Calculated properties

Cd2Sn2Sb3P (space group C2) / HSE06+SOC / electron mass in the lightest direction 0.032 m_e / electron mass in the heaviest direction 0.042 m_e / electron density of states mass 0.029 m_e / effective density of conduction states at 300 K 1.2e+17 per cm³ / hole mass 0.27 m_e / hole mass in the lightest direction 0.15 m_e